Simulation summary

Cu3NiO(PO4)2 (P2_1/c, no. 14) by r2SCAN+U and HSE06 -> high-frequency dielectric constant 3.52, ionic permittivity 5.14, refractive index 1.88, linear birefringence 0.075, optical reflectivity at photon energies below Eg 0.093, αe 17.3 Å³ per formula unit
rubidium hydrosulfide (RbSH) (P2_1/m, no. 11) by r2SCAN and r2SCAN+rVV10 -> high-frequency dielectric constant 2.70, ionic permittivity 2.82, refractive index 1.64, linear birefringence 0.069, optical reflectivity at photon energies below Eg 0.059, αe 6.64 Å³ per formula unit
BaAgSF (P4/nmm, no. 129) by HSE06 -> high-frequency dielectric constant 4.51, refractive index 2.12, linear birefringence 0.220, optical reflectivity at photon energies below Eg 0.129, αe 10.9 Å³ per formula unit
CdI2-type vanadium diiodide (P-3m1, no. 164) by HSE06 -> high-frequency dielectric constant 4.51, refractive index 2.12, linear birefringence 0.216, optical reflectivity at photon energies below Eg 0.129, αe 12.6 Å³ per formula unit
MnTaVO6 (P-31c) by r2SCAN+U and HSE06 (remark: has imaginary modes) -> high-frequency dielectric constant 6.36, refractive index 2.52, linear birefringence 0.349, optical reflectivity at photon energies below Eg 0.187, αe 15.3 Å³ per formula unit, highest longitudinal-optic (LO) polar mode frequency 738 cm⁻¹
Rb3Cr(OH)6 (R-3c, no. 167) by r2SCAN+U and HSE06 (remark: has imaginary modes) -> high-frequency dielectric constant 2.51, refractive index 1.58, linear birefringence 0.034, optical reflectivity at photon energies below Eg 0.051, αe 16.2 Å³ per formula unit, highest longitudinal-optic (LO) polar mode frequency 3786 cm⁻¹
Ag3PO4 (R3c) by r2SCAN -> high-frequency dielectric constant 4.18, ionic permittivity 11.5, refractive index 2.05, linear birefringence 0.009, optical reflectivity at photon energies below Eg 0.118, αe 13.4 Å³ per formula unit [measured: Ag3PO4 (cubic H2_1, P-43n): refractive index 1.975 (at 589 nm)]
Mg2Te2O7 (Cm, no. 8) by HSE06 -> high-frequency dielectric constant 3.36, refractive index 1.83, linear birefringence 0.211, optical reflectivity at photon energies below Eg 0.086, αe 15.2 Å³ per formula unit
BaAgAs (P63/mmc) by HSE06 -> high-frequency dielectric constant 11.1, refractive index 3.33, linear birefringence 0.725, optical reflectivity at photon energies below Eg 0.289, αe 15.1 Å³ per formula unit
rock-salt CdS (Fm-3m) by HSE06 -> high-frequency dielectric constant 7.39, refractive index 2.72, linear birefringence 0.000, optical reflectivity at photon energies below Eg 0.214, αe 6.59 Å³ per formula unit [measured: CdS (P63mc): electronic permittivity 5.32, size of the birefringence 0.03 (single crystal); CdS (phase not stated): refractive index 2.5 (average)]
silver zinc gallium sulfide AgZn3GaS5 (P1, no. 1) by HSE06 -> high-frequency dielectric constant 5.35, refractive index 2.31, linear birefringence 0.027, optical reflectivity at photon energies below Eg 0.157, αe 28.8 Å³ per formula unit
FeSbO2F2 (C2/c, no. 15) by HSE06 -> high-frequency dielectric constant 4.18, refractive index 2.05, linear birefringence 0.345, optical reflectivity at photon energies below Eg 0.118, αe 9.78 Å³ per formula unit
strontium cobalt tantalum oxide Sr2CoTaO6 (Fm-3m, no. 225) by r2SCAN+U -> high-frequency dielectric constant 5.33, ionic permittivity 14.9, refractive index 2.31, linear birefringence 0.000, optical reflectivity at photon energies below Eg 0.156, αe 16.6 Å³ per formula unit
calcium scandium rhodium oxide Ca3ScRhO6 (R-3c, no. 167) by r2SCAN -> high-frequency dielectric constant 4.60, ionic permittivity 10.6, refractive index 2.15, linear birefringence 0.259, optical reflectivity at photon energies below Eg 0.133, αe 17.3 Å³ per formula unit
bismuth sodium titanate (NaBiTi2O6) (R3, no. 146) by r2SCANh -> high-frequency dielectric constant 5.53, lowest optical phonon frequency at Γ 87 cm⁻¹, maximum phonon frequency ω_max at Γ (with NAC) 847 cm⁻¹
2H-barium cobaltite (P6_3/mmc, no. 194) by HSE06 -> high-frequency dielectric constant 5.17, refractive index 2.27, linear birefringence 0.684, optical reflectivity at photon energies below Eg 0.151, αe 9.19 Å³ per formula unit
sodium trihydrogen selenite (NaH3Se2O6) (P2_1/c, no. 14) by HSE06 -> high-frequency dielectric constant 2.69, refractive index 1.64, linear birefringence 0.068, optical reflectivity at photon energies below Eg 0.059, αe 12.3 Å³ per formula unit
silver vanadium fluoride AgVF6 (C2/m, no. 12) by r2SCAN (remark: has imaginary modes) -> high-frequency dielectric constant 4.20, refractive index 2.05, linear birefringence 0.218, optical reflectivity at photon energies below Eg 0.119, αe 14.2 Å³ per formula unit, highest longitudinal-optic (LO) polar mode frequency 717 cm⁻¹
K3Ge(OH)S3·H2O (P-1, no. 2) by HSE06 -> high-frequency dielectric constant 3.01, refractive index 1.73, linear birefringence 0.112, optical reflectivity at photon energies below Eg 0.072, αe 22.2 Å³ per formula unit
ordered Hf0.25Ti0.75O2 (P2, no. 3) by HSE06 -> high-frequency dielectric constant 5.36, lowest optical phonon frequency at Γ 111 cm⁻¹, maximum phonon frequency ω_max at Γ (with NAC) 853 cm⁻¹
HfGe2O6 (C2/c, no. 15) by HSE06 -> high-frequency dielectric constant 3.04, refractive index 1.74, linear birefringence 0.046, optical reflectivity at photon energies below Eg 0.073, αe 12.2 Å³ per formula unit
thortveitite-type magnesium pyroarsenate by HSE06 -> high-frequency dielectric constant 2.88, refractive index 1.70, linear birefringence 0.046, optical reflectivity at photon energies below Eg 0.067, αe 11.9 Å³ per formula unit
rubidium lithium chromium oxide RbLiCrO4 (P31c, no. 159) by HSE06 -> high-frequency dielectric constant 2.63, refractive index 1.62, linear birefringence 0.005, optical reflectivity at photon energies below Eg 0.056, αe 9.61 Å³ per formula unit
barium copper sulfur fluoride (BaCuSF) (P4/nmm, no. 129) by HSE06 -> high-frequency dielectric constant 4.65, refractive index 2.16, linear birefringence 0.278, optical reflectivity at photon energies below Eg 0.134, αe 9.95 Å³ per formula unit
MnSc2S4 (C2/m) by r2SCAN and HSE06 -> high-frequency dielectric constant 6.58, ionic permittivity 10.9, refractive index 2.57, linear birefringence 0.147, optical reflectivity at photon energies below Eg 0.193, αe 22.0 Å³ per formula unit
51R-SiC (R3m) by r2SCAN -> high-frequency dielectric constant 6.62, ionic permittivity 3.34, refractive index 2.57, linear birefringence 0.047, optical reflectivity at photon energies below Eg 0.194, αe 3.22 Å³ per formula unit [measured: SiC (moissanite, P63mc): refractive index 2.69 (single crystal); SiC (phase not stated): electronic permittivity 6.52 (300 K), size of the birefringence 0.043 (single crystal, at 589 nm)]
manganese niobium oxide Mn4Nb2O9 (P-3c1, no. 165) by HSE06 -> high-frequency dielectric constant 4.62, refractive index 2.15, linear birefringence 0.076, optical reflectivity at photon energies below Eg 0.133, αe 22.9 Å³ per formula unit
Y2Hf2O5S2 (I4/mmm) by r2SCAN -> high-frequency dielectric constant 4.79, ionic permittivity 10.5, refractive index 2.19, linear birefringence 0.058, optical reflectivity at photon energies below Eg 0.139, αe 24.1 Å³ per formula unit
Ba3Te2Se (P-3m1, no. 164) by HSE06 -> high-frequency dielectric constant 5.11, refractive index 2.26, linear birefringence 0.004, optical reflectivity at photon energies below Eg 0.149, αe 33.7 Å³ per formula unit
cesium yttrium fluoride Cs3YF6 (I4/mmm, no. 139) by r2SCAN (remark: has imaginary modes) -> high-frequency dielectric constant 2.08, refractive index 1.44, linear birefringence 0.032, optical reflectivity at photon energies below Eg 0.033, αe 15.9 Å³ per formula unit, highest longitudinal-optic (LO) polar mode frequency 452 cm⁻¹
double perovskite Ca2AlTaO6 by r2SCAN -> high-frequency dielectric constant 4.00, ionic permittivity 17.3, refractive index 2.00, linear birefringence 0.014, optical reflectivity at photon energies below Eg 0.111, αe 13.2 Å³ per formula unit
strontium copper aluminum selenide SrCuAlSe3 (P2_1/m, no. 11) by HSE06 -> high-frequency dielectric constant 6.63, refractive index 2.58, linear birefringence 0.236, optical reflectivity at photon energies below Eg 0.194, αe 20.8 Å³ per formula unit